{"compound": "orthorhombic LiTa₂N₃", "space_group": "Immm", "method": "DFT (r2SCAN)", "magnetic moment [μB/atom]": 0.00}
{"compound": "monoclinic Nb₂Se₃(101̄) deposited on orthorhombic SrCO₃(101)", "method": "r2SCAN+rVV10", "shortest distance across [Å]": 2.25, "interface dipole [eV]": 0.69}
{"compound": "tetragonal NaLiMn₂As₂", "space_group": "P4/nmm", "method": "DFT (r2SCAN)", "volume [Å³/atom]": 19.0}
{"compound": "tetragonal SrLa₂Ag(110)", "space_group": "P4mm", "system": "d_slab = 10.6 Å", "method": "PET-OMAD-S (machine-learned potential)", "surface energy [J/m2]": 0.52}
{"compound": "La4NS3Cl3", "space_group": "P63mc", "system": "at 300 K", "method": "DFT (r2SCAN)", "lattice thermal conductivity (a) [W/(m K)]": 0.77, "lattice thermal conductivity (b) [W/(m K)]": 0.77, "lattice thermal conductivity (c) [W/(m K)]": 1.2}
{"compound": "tetragonal FePd₅As", "space_group": "P4/mmm", "method": "DFT (r2SCAN)", "bulk modulus [GPa]": 172}
{"compound": "cubic LiI", "space_group": "Fm3̄m", "measured": "static permittivity 16.85", "method": "r2SCANh", "static dielectric constant": 19.3}
{"compound": "Y5Ga3", "space_group": "P63/mcm", "method": "DFT (r2SCAN)", "states at the Fermi level [per eV per atom]": 0.89}
{"compound": "orthorhombic SrCaZnAs₂", "space_group": "Cmc2₁", "method": "r2SCAN+rVV10 and r2SCAN", "largest shear thickness coupling k2 [%]": 18.2, "largest clamped film e31f [C/m²]": 1.37, "largest harvesting figure [GPa]": 11.0}
{"compound": "non-crystalline Ge₂₇Se₅₀S₂₃ (at.%)", "method": "r2SCAN+rVV10", "remark": "a learned potential made the glass", "density [g/cm³]": 3.655, "Young's modulus [GPa]": 12.807, "mean coordination": 2.540, "mean bond length [Å]": 2.323, "formation energy [eV/atom]": -0.184}
{"compound": "monoclinic Au₈In₃Ga₂", "space_group": "C2/m", "method": "DFT (r2SCAN)", "electrons per atom (filled shells, Au 5d)": 9.6, "band centre from the Fermi level (filled shells, Au 5d) [eV]": -4.70, "electrons per atom (filled shells, In 5s)": 1.3, "band centre from the Fermi level (filled shells, In 5s) [eV]": -5.39, "electrons per atom (filled shells, In 5p)": 2.0, "band centre from the Fermi level (filled shells, In 5p) [eV]": -3.87}
{"compound": "tetragonal Nb₄CoSi(310)", "space_group": "P4/mcc", "system": "ISPIN = 1", "method": "DFT (r2SCAN)", "surface energy [J/m2]": 2.80}